CaPtAl [P4/nmm]; DFT (LDA); unit cell volume: 120.0 Å³; number of atoms in the cell: 6
barium oxide (BaO) [P6_3/mmc, hexagonal]; DFT (LDA); unit-cell volume (4 atoms): 95.02 Å³
Ir4Ni5Pt [Amm2, orthorhombic]; DFT-PBEsol; unit cell volume (20 atoms): 248.3 Å³
Ge4PtS2Te3 [Cm, monoclinic]; SevenNet-l3i5 (machine-learned potential); cell volume (20 atoms): 492.1 Å³